crystal & space group & theory & refractive index at 589 nm (along a) & refractive index at 589 nm (along b) & refractive index at 589 nm (along c) \\
\hline
SrHo$_{2}$CuO$_{5}$ & Pnma, No. 62 & r²SCAN shifted to the HSE06 gap & 2.05 & 2.03 & 1.94 \\